Calculated properties

compound & space group & case & functional & remark & result & experiment \\
\hline
zinc-blende InAs & F$\bar{4}$3m & substitutional Cd on the In site (CdIn), under the most favorable growth conditions for the defect & r²SCAN+rVV10 with HSE06 band edges & - & formation energy with Fermi level at valence band top (charge 0) 0.72 eV; formation energy with Fermi level at valence band top (charge -1) 0.74 eV & - \\
Co$_{2}$NiF$_{6}$ & P4$_{2}$/mnm & at T = 300 K & r²SCAN+U & - & median free path (heat carriers) 22 nm; median speed (heat carriers) 3.0 km/s; median lifetime (heat carriers) 6.6 ps & - \\
Zr3CoNi2Ga3 & P-62m & - & HSE06 hybrid DFT & - & formation energy -0.6 eV per atom & - \\
La2MnCo2 & Immm & - & r2SCAN meta-GGA & - & nearest neighbours (Mn–Co) 2.50 Å; nearest neighbours (La–Co) 3.00 Å & - \\
TbMnO3 & Pnma & - & r²SCAN+U & - & rms displacement at 298 K (O, a) 0.078 Å; rms displacement at 298 K (O, b) 0.074 Å; rms displacement at 298 K (O, c) 0.073 Å & - \\
GaZnCo & Pmmm & - & PBEsol+DMFT at 600 K with a fixed double counting, paramagnetic & - & paramagnet's gap by DMFT 0.0 eV; mass enhancement by DMFT 1.32; electronic heat capacity coefficient γ by DMFT, per formula unit 4.0 mJ/(mol K²); largest instantaneous local moment along one axis by DMFT 1.35 μB; paramagnet's largest lasting local moment along one axis by DMFT 0.13 μB & - \\
orthorhombic CdP$_{2}$ & - & p-type carriers & r²SCAN + spin-orbit coupling & - & Seebeck coefficient at 600 K (doping 1e+18 per cm³) 666 μV/K; Seebeck coefficient at 600 K (doping 1e+19 per cm³) 469 μV/K; Seebeck coefficient at 600 K (doping 1e+20 per cm³) 284 μV/K; Seebeck coefficient at 600 K (doping 1e+21 per cm³) 147 μV/K & - \\
AsTe2 & C2/m & +1.5% shear strain between [001] and [010] & GGA-PBEsol & without LO-TO splitting & highest zone-center phonon 192 cm⁻¹ & - \\
ZrIrPdZn & I-4m2 & - & r2SCAN meta-GGA & - & permittivity at 633 nm (ε1) 5.8; permittivity at 633 nm (ε2) 22 & - \\
Fe$_{2}$LiCsCl$_{6}$ & P1 & - & r²SCAN+U+rVV10 & - & mean field temperature 23 K; Curie Weiss temperature -24 K; magnon bandwidth 3.0 meV; fastest magnon speed 1.4 km/s & - \\
B$_{2}$AsP & P$\bar{4}$m2 & As vacancy (VAs), under the most favorable growth conditions for the defect & r²SCAN with HSE06 band edges & further charges may be stable & formation energy with Fermi level in mid gap 5.36 eV & - \\
SrCu & R-3m & (11-20) surface, 8.5 Å film & BEEF-vdW & doubtful: it includes the strain energy of another functional's geometry & surface energy 0.6 J/m² & - \\
MgSc$_{4}$B$_{4}$ON$_{2}$ & R$\bar{3}$m & - & r2SCAN meta-GGA & - & magnetic moment 0.0 μB per atom & - \\
PbZnVO4(OH) & Pnma & - & r2SCAN meta-GGA & - & volume 12 Å³ per atom & - \\
PtNi$_{2}$Sc$_{8}$ & C2/m & - & r2SCAN meta-GGA & - & resistivity times mean free path along worst axis 61.7 ×10⁻¹⁶ Ω m²; spin polarisation of current 23 % & - \\
wurtzite HgSe & - & - & GGA-PBEsol & - & lattice constant a 4.337 Å; lattice constant c 7.088 Å; density 8.042 g/cm³; mean distance to the nearest neighbour 2.654 Å & HgSe (cubic, F-43m): density = 8.21 g/cm³ (298 K) \\
KTlAgCl4 & Cmcm & - & r²SCAN+rVV10 & - & nearest neighbours (Ag–Cl) 2.48 Å; nearest neighbours (Tl–Cl) 2.99 Å; nearest neighbours (K–Cl) 3.06 Å & - \\
TaLaMg$_{2}$O$_{6}$ & R$\bar{3}$ & - & GAM & - & calculated band gap 3.7 eV & - \\
As2 Eu1 Mn2 & P$\bar{3}$m1, trigonal & - & r2SCAN meta-GGA & - & bulk over shear modulus 1.38; longitudinal sound speed 4.25 km/s; transverse sound speed 2.58 km/s; mean sound speed 2.85 km/s; Debye temperature 302 K; minimum lattice thermal conductivity 0.66 W/(m K) & - \\
a-Bi$_{2}$O$_{3}$-La$_{2}$O$_{3}$-HfO$_{2}$ (33.3 mol% HfO$_{2}$ and 21.7 mol% La$_{2}$O$_{3}$, balance Bi$_{2}$O$_{3}$) & - & - & r²SCAN+rVV10 & a learned potential made the glass & density 7.89 g/cm³ & - \\
Sr3Ga2N4 & Pnna & - & r2SCAN meta-GGA & - & bulk over shear modulus 2.02; longitudinal sound speed 5.32 km/s; transverse sound speed 2.91 km/s; mean sound speed 3.24 km/s; Debye temperature 382 K; minimum lattice thermal conductivity 0.97 W/(m K) & - \\
Ba$_{3}$O$_{2}$S & P$\bar{3}$m1 & - & GGA-PBEsol & - & lowest optical phonon at the zone centre (negative if imaginary) 44.38 cm⁻¹; mean electronic relative permittivity 4.782; long-wavelength refractive index (mean over directions) 2.187 & - \\
GaIn$_{3}$O$_{6}$ & Ia$\bar{3}$ & Ga-on-In antisite (GaIn), under the most favorable growth conditions for the defect & r²SCAN with HSE06 band edges & further charges may be stable & formation energy with Fermi level at valence band top (charge +2) -0.86 eV; formation energy with Fermi level at valence band top (charge 0) 0.31 eV & - \\
Zr6CuBi2 & P-62m & - & r2SCAN meta-GGA & - & mean Bader charge (Zr) 0.91 e; mean Bader charge (Cu) -2.02 e; mean Bader charge (Bi) -1.72 e & - \\